DFT results

Crystal	Symmetry	Method	Result
tetragonal spinel LiZnNbO4	P4322, #95	r2SCANh	conventional cell volume 306.6 Å³; number of atoms in the cell 28
ClF3	Cmc21, #36	rev-vdW-DF2	cell volume 244.6 Å³; number of formula units Z 4; volume per atom 15.29 Å³